Simulation summary

We ran DFT (r2SCAN) on BaCu2As2 (I4/mmm) and found that its plasma energy ħω_p along a is 4.7 eV and its Drude plasma energy ħω_p in the c direction is 3.3 eV.
When ZrTi3Sb2P2 (#156) is calculated with PBEsol + SOC, the unscreened plasma energy ħω_pl is 2.1 eV, the r.m.s. band velocity at the Fermi level is 0.31 ×10⁶ m/s, the spin-summed density of states at the Fermi energy is 0.30 per eV per atom, the λep is 0.13, the λtr is 0.15 and the median phonon energy weighted by α_tr²F(ω)/ω is 27 meV.
We ran DFT (r2SCAN) on BaSrGa2Ge2 (#194) and found that its unscreened plasma energy ħω_pl is 3.2 eV, its r.m.s. band velocity at the Fermi level is 0.52 ×10⁶ m/s, its spin-summed density of states at the Fermi energy is 0.38 per eV per atom, its λep is 1.11, its λtr is 1.15 and its median phonon energy weighted by α_tr²F(ω)/ω is 6.4 meV.
We ran DFT (r2SCAN) on TmIrSn (#189) and found that its plasma energy ħω_p along a is 3.0 eV and its Drude plasma energy ħω_p in the c direction is 4.8 eV.
We ran DFT (r2SCAN) on SrPtGe3 (I4mm) and found that its plasma energy ħω_p along a is 5.0 eV and its Drude plasma energy ħω_p in the c direction is 4.2 eV.
When SmCuIn (P-62m) is calculated with DFT (r2SCAN), the unscreened plasma energy ħω_pl is 3.5 eV, the r.m.s. band velocity at the Fermi level is 0.47 ×10⁶ m/s, the spin-summed density of states at the Fermi energy is 0.46 per eV per atom, the λep is 0.32, the λtr is 0.39 and the median phonon energy weighted by α_tr²F(ω)/ω is 10 meV.
When Ti3SnC2 MAX phase (P63/mmc) is calculated with PBEsol + SOC, the plasma energy ħω_p along a is 4.1 eV and the Drude plasma energy ħω_p in the c direction is 3.5 eV.
We ran DFT (PBEsol) on Co4N (#221) and found that its majority-spin plasma energy is 2.8 eV, its Fermi-level DOS of majority-spin electrons is 0.13 per eV per atom, its electron-phonon coupling strength in the majority-spin channel is 0.59, its transport e-ph coupling strength of majority-spin electrons is 0.55, its Drude plasma energy ħω_p in the minority-spin channel is 3.2 eV and its N(EF) for minority spin is 1.47 per eV per atom.
We ran DFT (r2SCAN) on Cu7Ag (#225) and found that its unscreened plasma energy ħω_pl is 8.7 eV, its r.m.s. band velocity at the Fermi level is 1.12 ×10⁶ m/s, its spin-summed density of states at the Fermi energy is 0.28 per eV per atom, its λep is 0.14, its λtr is 0.15 and its median phonon energy weighted by α_tr²F(ω)/ω is 16 meV.
When SrIr2Ge2 (#139) is calculated with PBEsol + SOC, the plasma energy ħω_p along a is 3.3 eV and the Drude plasma energy ħω_p in the c direction is 4.6 eV.
We ran PBEsol + SOC on TiTaB2 (#38) and found that its unscreened plasma energy ħω_pl is 4.8 eV, its r.m.s. band velocity at the Fermi level is 0.49 ×10⁶ m/s, its logarithmic moment ωln of the Eliashberg function is 37 meV, its Allen–Dynes root-mean-square phonon frequency ω2 is 49 meV, its product λ⟨ω²⟩ of electron-phonon coupling strength and mean-square phonon energy is 680 meV² and its phonon energy at 50% of the integrated e-ph coupling strength λ is 36 meV.
When CaMgGa (#189) is calculated with DFT (r2SCAN), the unscreened plasma energy ħω_pl is 4.1 eV, the r.m.s. band velocity at the Fermi level is 0.52 ×10⁶ m/s, the spin-summed density of states at the Fermi energy is 0.59 per eV per atom, the λep is 0.36, the λtr is 0.40 and the median phonon energy weighted by α_tr²F(ω)/ω is 14 meV.
We ran DFT (r2SCAN) on Sc5ZrZn4 (#123) and found that its plasma energy ħω_p along a is 3.9 eV and its Drude plasma energy ħω_p in the c direction is 2.0 eV.
When Sc4Bi3Te (#65) is calculated with DFT (r2SCAN), the plasma energy ħω_p along a is 3.2 eV, the ωp (E ∥ b) is 3.2 eV and the Drude plasma energy ħω_p in the c direction is 3.2 eV.
When TiFe (Pm-3m) is calculated with DFT (r2SCAN), the unscreened plasma energy ħω_pl is 3.7 eV, the r.m.s. band velocity at the Fermi level is 0.60 ×10⁶ m/s, the spin-summed density of states at the Fermi energy is 0.19 per eV per atom, the λep is 0.10, the λtr is 0.10 and the median phonon energy weighted by α_tr²F(ω)/ω is 30 meV.
When TmAu3Al7 (#167) is calculated with DFT (r2SCAN), the unscreened plasma energy ħω_pl is 3.6 eV, the r.m.s. band velocity at the Fermi level is 0.69 ×10⁶ m/s, the spin-summed density of states at the Fermi energy is 0.19 per eV per atom, the λep is 0.22, the λtr is 0.22 and the median phonon energy weighted by α_tr²F(ω)/ω is 18 meV.
We ran DFT (r2SCAN) on Ti4GaN2 (Cmcm) and found that its unscreened plasma energy ħω_pl is 3.1 eV, its r.m.s. band velocity at the Fermi level is 0.31 ×10⁶ m/s, its logarithmic moment ωln of the Eliashberg function is 30 meV, its Allen–Dynes root-mean-square phonon frequency ω2 is 38 meV, its product λ⟨ω²⟩ of electron-phonon coupling strength and mean-square phonon energy is 450 meV² and its phonon energy at 50% of the integrated e-ph coupling strength λ is 30 meV.
When B20 PtAl (#198) is calculated with DFT (r2SCAN), the unscreened plasma energy ħω_pl is 2.9 eV, the r.m.s. band velocity at the Fermi level is 0.60 ×10⁶ m/s, the spin-summed density of states at the Fermi energy is 0.13 per eV per atom, the λep is 0.15, the λtr is 0.16 and the median phonon energy weighted by α_tr²F(ω)/ω is 12 meV.
We ran DFT (r2SCAN) on Cu3Al (#194) and found that its unscreened plasma energy ħω_pl is 8.2 eV, its r.m.s. band velocity at the Fermi level is 1.01 ×10⁶ m/s, its logarithmic moment ωln of the Eliashberg function is 18 meV, its Allen–Dynes root-mean-square phonon frequency ω2 is 23 meV, its product λ⟨ω²⟩ of electron-phonon coupling strength and mean-square phonon energy is 140 meV² and its phonon energy at 50% of the integrated e-ph coupling strength λ is 18 meV.
When BaPt5 (P6/mmm) is calculated with DFT (r2SCAN), the unscreened plasma energy ħω_pl is 4.4 eV, the r.m.s. band velocity at the Fermi level is 0.53 ×10⁶ m/s, the spin-summed density of states at the Fermi energy is 0.51 per eV per atom, the λep is 0.31, the λtr is 0.35 and the median phonon energy weighted by α_tr²F(ω)/ω is 10 meV.
We ran PBEsol + SOC on Ta4WMo (#123) and found that its plasma energy ħω_p along a is 7.3 eV and its Drude plasma energy ħω_p in the c direction is 5.2 eV.
We ran DFT (PBEsol) on full-Heusler Ru2MnSi and found that its ħω_p for each spin channel is 2.6 eV, its N(EF) per spin is 0.30 per eV per atom, its EPC constant λ (each spin) is 0.43 and its spin-resolved λtr (either spin channel) is 0.42.
When YCd3 (#225) is calculated with DFT (r2SCAN), the unscreened plasma energy ħω_pl is 5.4 eV, the r.m.s. band velocity at the Fermi level is 0.91 ×10⁶ m/s, the logarithmic moment ωln of the Eliashberg function is 8.5 meV, the Allen–Dynes root-mean-square phonon frequency ω2 is 11 meV, the product λ⟨ω²⟩ of electron-phonon coupling strength and mean-square phonon energy is 40 meV² and the phonon energy at 50% of the integrated e-ph coupling strength λ is 7.9 meV.
We ran DFT (r2SCAN) on YPtSn (#189) and found that its unscreened plasma energy ħω_pl is 2.9 eV, its r.m.s. band velocity at the Fermi level is 0.49 ×10⁶ m/s, its logarithmic moment ωln of the Eliashberg function is 11 meV, its Allen–Dynes root-mean-square phonon frequency ω2 is 13 meV, its product λ⟨ω²⟩ of electron-phonon coupling strength and mean-square phonon energy is 34 meV² and its phonon energy at 50% of the integrated e-ph coupling strength λ is 10 meV.
When LaNi2Al3 (#63) is calculated with DFT (r2SCAN), the unscreened plasma energy ħω_pl is 3.3 eV, the r.m.s. band velocity at the Fermi level is 0.41 ×10⁶ m/s, the spin-summed density of states at the Fermi energy is 0.43 per eV per atom, the λep is 0.22, the λtr is 0.24 and the median phonon energy weighted by α_tr²F(ω)/ω is 16 meV.
When HfTe3 (#11) is calculated with DFT (r2SCAN), the unscreened plasma energy ħω_pl is 2.9 eV, the r.m.s. band velocity at the Fermi level is 0.53 ×10⁶ m/s, the spin-summed density of states at the Fermi energy is 0.35 per eV per atom, the λep is 0.77, the λtr is 0.92 and the median phonon energy weighted by α_tr²F(ω)/ω is 11 meV.
We ran DFT (r2SCAN) on ScNiGe (#62) and found that its unscreened plasma energy ħω_pl is 3.6 eV, its r.m.s. band velocity at the Fermi level is 0.41 ×10⁶ m/s, its spin-summed density of states at the Fermi energy is 0.44 per eV per atom, its λep is 0.37, its λtr is 0.38 and its median phonon energy weighted by α_tr²F(ω)/ω is 18 meV.
We ran DFT (r2SCAN) on CrB-type NiB and found that its unscreened plasma energy ħω_pl is 5.1 eV, its r.m.s. band velocity at the Fermi level is 0.55 ×10⁶ m/s, its logarithmic moment ωln of the Eliashberg function is 32 meV, its Allen–Dynes root-mean-square phonon frequency ω2 is 45 meV, its product λ⟨ω²⟩ of electron-phonon coupling strength and mean-square phonon energy is 460 meV² and its phonon energy at 50% of the integrated e-ph coupling strength λ is 29 meV.
When PrCuIn (#189) is calculated with DFT (r2SCAN), the unscreened plasma energy ħω_pl is 2.9 eV, the r.m.s. band velocity at the Fermi level is 0.34 ×10⁶ m/s, the spin-summed density of states at the Fermi energy is 0.62 per eV per atom, the λep is 0.43, the λtr is 0.46 and the median phonon energy weighted by α_tr²F(ω)/ω is 10 meV.
We ran PBEsol + SOC on ZrSn2 (#70) and found that its unscreened plasma energy ħω_pl is 4.5 eV, its r.m.s. band velocity at the Fermi level is 0.71 ×10⁶ m/s, its logarithmic moment ωln of the Eliashberg function is 14 meV, its Allen–Dynes root-mean-square phonon frequency ω2 is 16 meV, its product λ⟨ω²⟩ of electron-phonon coupling strength and mean-square phonon energy is 69 meV² and its phonon energy at 50% of the integrated e-ph coupling strength λ is 15 meV.
We ran DFT (r2SCAN) on CaCu5 (#191) and found that its unscreened plasma energy ħω_pl is 6.5 eV, its r.m.s. band velocity at the Fermi level is 0.81 ×10⁶ m/s, its spin-summed density of states at the Fermi energy is 0.37 per eV per atom, its λep is 0.21, its λtr is 0.22 and its median phonon energy weighted by α_tr²F(ω)/ω is 14 meV.
We ran DFT (r2SCAN) on RhIn3 (#136) and found that its plasma energy ħω_p along a is 2.4 eV and its Drude plasma energy ħω_p in the c direction is 2.9 eV.